CaOCl in C2/m
functional: r²SCAN+D3(BJ)-ATM
cell volume: 232.4 Å³
number of formula units Z: 4

MnCuO2 in P42/mmc
functional: r²SCAN+U
cell volume: 96.16 Å³
number of atoms in the cell: 8
volume per atom: 12.02 Å³

Au5Pd5Mn2 in C2/m
functional: r²SCAN+rVV10
cell volume (Z = 2): 376.6 Å³

Bi3GaAl2Rb3H3 in R3
functional: LDA
cell volume (hexagonal axes): 930.9 Å³
number of formula units Z: 3

SiSn in I-4m2
functional: r2SCAN
cell volume (4 atoms): 86.22 Å³

RhTiAs in P-62m
functional: r2SCAN
cell volume (9 atoms): 135.1 Å³

palladium(II) sulfide in P42/mmc
functional: PBE
cell volume: 78.07 Å³
number of atoms in the cell: 4
volume per atom: 19.52 Å³

SiGe in P-4m2
functional: GFN1-xTB (tight binding)
cell volume: 185.0 Å³
number of formula units Z: 4